Computed values

formula & symmetry & functional & result \\
\hline
Ge2STe & P4/mmm & PET-OMAD-S (machine-learned potential) & cell volume V (4 atoms) 90.85 Å³ \\
Al$_{10}$WNb & P312, trigonal & rSCAN & conventional cell volume 186.2 Å³; number of formula units Z 1 \\
delafossite CuYO$_2$ & R-3m, rhombohedral & hybrid DFT (HSE06) & unit cell volume (hexagonal axes, Z = 3) 183.9 Å³; volume per atom 15.33 Å³ \\
Zn$_2$Pt$_2$PdO$_8$ & C2, monoclinic & DFT (PBEsol) & conventional cell volume (26 atoms) 297.0 Å³; volume per atom 11.42 Å³ \\
YSrSi$_2$ & Amm2, orthorhombic & DFT (PBEsol) & unit cell volume (Z = 2) 189.3 Å³ \\
RhFe$_2$Ti & F-43m, cubic & PET-OMat-S (machine-learned potential) & unit cell volume 213.1 Å³; number of formula units Z 4 \\
PtRhTa & Imm2, orthorhombic & DFT (r2SCAN) & cell volume (Z = 2) 92.64 Å³ \\
CoNi3Cu2 & P3m1 & PET-OMat-S (machine-learned potential) & volume of the unit cell 66.42 Å³; number of atoms in the cell 6 \\
PtY$_2$Ca & Pnma, orthorhombic & DFT (PBE) & cell volume (16 atoms) 456.8 Å³; volume per atom 28.55 Å³ \\
AgScBaSe$_3$ & P2$_1$/m, monoclinic & hybrid DFT (HSE06) & unit cell volume (12 atoms) 312.3 Å³ \\
B2 TiRu & Pm-3m & PET-OMat-S (machine-learned potential) & volume of the conventional unit cell 29.24 Å³; number of formula units Z 1 \\
IrSi$_3$P$_3$ & P1, triclinic & r2SCAN+rVV10 & unit cell volume 116.0 Å³; number of formula units Z 1 \\
fluorite CdF$_2$ & - & r2SCAN-L & unit cell volume 158.0 Å³; number of atoms in the cell 12; volume per atom 13.17 Å³ \\
Ga4Al4P3As5 & Pm & DFT (PBEsol) & conventional cell volume 348.4 Å³; number of atoms in the cell 16 \\
GeHfSiO6 & P2 & DFT (PBE) & unit cell volume 166.2 Å³; number of atoms in the cell 9; volume per atom 18.46 Å³ \\
ZnO & P4/mmm, tetragonal & LDA+U & unit-cell volume 26.94 Å³; number of atoms in the cell 2 \\